First-principles data

## black orthorhombic CsPbI3
HSE06 results
longest distance from Cs to its first shell of neighbours: 4.453 Å